Computed values

We ran r²SCAN + SOC on electrons in Cu2CaGe2 in I4/mmm, no. 139 (remark: The undoped crystal's own electrons and holes change the coefficient by 10 μV/K or more up to 10²¹ per cm³ at 300 K, up to 10²¹ at 600 K and up to 10²¹ at 900 K, and the second set's often at heavier doping and lower temperature too. Those values, of which some even have their sign reversed, hang on the overlap, and on giving electrons and holes the same relaxation time. r2SCAN can close a real gap) and found that its thermoelectric power (TEP) at 600 K with doping of 1e+18 per cubic centimetre is 4 uV/K, its thermoelectric power (TEP) at 600 K with doping of 1e+19 per cubic centimetre is 4 uV/K, its thermoelectric power (TEP) at 600 K with doping of 1e+20 per cubic centimetre is 4 uV/K and its thermoelectric power (TEP) at 600 K with doping of 1e+21 per cubic centimetre is 4 uV/K.
We ran r²SCAN + SOC on electrons in CdCu2GeTe3Se in Cm, no. 8 (remark: The undoped crystal's own electrons and holes change the coefficient by 10 μV/K or more up to 10¹⁹ per cm³ at 300 K, up to 10¹⁹ at 600 K and up to 10²⁰ at 900 K, and the second set's often at heavier doping and lower temperature too. Those values hang on the gap, and on giving electrons and holes the same relaxation time. r2SCAN usually makes a gap too narrow. HSE06 gives these bands a gap of 0.52 eV) and found that its thermoelectric power (TEP) at 600 K with doping of 1e+18 per cubic centimetre is -53 uV/K, its thermoelectric power (TEP) at 600 K with doping of 1e+19 per cubic centimetre is -106 uV/K and its thermoelectric power (TEP) at 600 K with doping of 1e+20 per cubic centimetre is -102 uV/K.
When electrons in C4H6ClLiO6 in P-1, no. 2 is calculated with HSE06 + SOC (remark: The electrons are so heavy that they may hop rather than move in bands, which the calculation assumes), the thermoelectric power (TEP) at 600 K with doping of 1e+18 per cubic centimetre is -768 uV/K, the thermoelectric power (TEP) at 600 K with doping of 1e+19 per cubic centimetre is -569 uV/K, the thermoelectric power (TEP) at 600 K with doping of 1e+20 per cubic centimetre is -371 uV/K and the thermoelectric power (TEP) at 600 K with doping of 1e+21 per cubic centimetre is -173 uV/K.
When electrons in Ca3Ga2Ge4O14 in C2 is calculated with HSE06 + SOC, the thermoelectric power (TEP) at 600 K with doping of 1e+18 per cubic centimetre is -461 uV/K, the thermoelectric power (TEP) at 600 K with doping of 1e+19 per cubic centimetre is -267 uV/K and the thermoelectric power (TEP) at 600 K with doping of 1e+20 per cubic centimetre is -102 uV/K.
We ran HSE06 + SOC on electrons in sillenite Bi12GeO20 and found that its thermoelectric power (TEP) at 600 K with doping of 1e+18 per cubic centimetre is -629 uV/K, its thermoelectric power (TEP) at 600 K with doping of 1e+19 per cubic centimetre is -431 uV/K, its thermoelectric power (TEP) at 600 K with doping of 1e+20 per cubic centimetre is -238 uV/K and its thermoelectric power (TEP) at 600 K with doping of 1e+21 per cubic centimetre is -77 uV/K.
When holes in scheelite-type barium tungsten oxide in I41/a, no. 88 is calculated with r²SCAN + SOC (remark: The holes are so heavy that they may hop rather than move in bands, which the calculation assumes), the thermoelectric power (TEP) at 600 K with doping of 1e+18 per cubic centimetre is 832 uV/K, the thermoelectric power (TEP) at 600 K with doping of 1e+19 per cubic centimetre is 634 uV/K, the thermoelectric power (TEP) at 600 K with doping of 1e+20 per cubic centimetre is 436 uV/K and the thermoelectric power (TEP) at 600 K with doping of 1e+21 per cubic centimetre is 240 uV/K.
When holes in Cr2ThB6 in Immm, no. 71 is calculated with r²SCAN + SOC (remark: The undoped crystal's own electrons and holes change the coefficient by 10 μV/K or more up to 10²¹ per cm³ at 300 K, up to 10²¹ at 600 K and up to 10²¹ at 900 K, and the second set's often at heavier doping and lower temperature too. Those values hang on the overlap, and on giving electrons and holes the same relaxation time. r2SCAN can close a real gap), the thermoelectric power (TEP) at 600 K with doping of 1e+18 per cubic centimetre is 15 uV/K, the thermoelectric power (TEP) at 600 K with doping of 1e+19 per cubic centimetre is 15 uV/K, the thermoelectric power (TEP) at 600 K with doping of 1e+20 per cubic centimetre is 15 uV/K and the thermoelectric power (TEP) at 600 K with doping of 1e+21 per cubic centimetre is 16 uV/K.
We ran HSE06 + SOC on holes in ZnInAlTe3Se in P1 and found that its thermoelectric power (TEP) at 600 K with doping of 1e+18 per cubic centimetre is 532 uV/K, its thermoelectric power (TEP) at 600 K with doping of 1e+19 per cubic centimetre is 339 uV/K, its thermoelectric power (TEP) at 600 K with doping of 1e+20 per cubic centimetre is 182 uV/K and its thermoelectric power (TEP) at 600 K with doping of 1e+21 per cubic centimetre is 92 uV/K.